Task: estimate the HSE06 + SOC result for holes in KAlF4 (P4/mmm) (remark: The holes are so heavy that they may hop rather than move in bands, which the calculation assumes).
Answer: maximum power factor divided by relaxation time at 300 K 22 ×10¹⁰ W/(m K² s), maximum power factor divided by relaxation time at 600 K 32 ×10¹⁰ W/(m K² s) and maximum power factor divided by relaxation time at 900 K 34 ×10¹⁰ W/(m K² s)